Computed values

r2SCAN predicts that Y2CoIrAl (space group Imm2) has a magnitude of m$_{s}$(Co) with SOC of 1.20 μ_B and a net spin magnetic moment including spin–orbit interaction of 0.96 μB per formula unit.

r²SCAN+rVV10 predicts that Rb$_{2}$YNpTe$_{4}$ (space group P2/m) has a magnitude of m$_{s}$(Np) with SOC of 3.69 μ_B.

r²SCAN+U gives K2PuBr4Cl2 (space group C2/m) a magnitude of m$_{s}$(Pu) with SOC of 3.72 μ_B.

r2SCAN predicts that NbFeNiIr (space group Pmmm) has a magnitude of m$_{s}$(Nb) with SOC of 0.44 μ_B, a magnitude of m$_{s}$(Fe) with SOC of 2.46 μ_B and a net spin magnetic moment including spin–orbit interaction of 1.85 μB per formula unit.

r2SCAN predicts that Ce2UN3 (space group Immm) has a magnitude of m$_{s}$(Ce) with SOC of 0.54 μ_B and a magnitude of m$_{s}$(U) with SOC of 0.99 μ_B.

r2SCAN predicts that Cs3OsF7 (space group P4/mbm) has a magnitude of m$_{s}$(Os) with SOC of 0.94 μ_B and a net spin magnetic moment including spin–orbit interaction of 1.86 μB per formula unit.

r2SCAN gives Hf$_{3}$NbFe$_{2}$ (space group P4/mmm) a magnitude of m$_{s}$(Fe) with SOC of 1.23 μ_B.

r²SCAN+U gives CaAcPuO$_{6}$ (space group P$\bar{3}$1c) a magnitude of m$_{s}$(Pu) with SOC of 1.14 μ_B.

r2SCAN gives Hf$_{2}$MnSi$_{2}$ (space group C2/m) a magnitude of m$_{s}$(Mn) with SOC of 2.60 μ_B.

r2SCAN gives Na$_{3}$La$_{2}$PaS$_{6}$ (space group C2/m) a magnitude of m$_{s}$(Pa) with SOC of 0.96 μ_B.

r²SCAN+U gives CuAu$_{2}$F$_{8}$ (space group P2$_{1}$/c) a magnitude of m$_{s}$(Cu) with SOC of 0.80 μ_B and a net spin magnetic moment including spin–orbit interaction of 1.00 μB per formula unit.

r²SCAN+U predicts that SrLaFeSnO6 (space group Pc) has a magnitude of m$_{s}$(Fe) with SOC of 4.00 μ_B.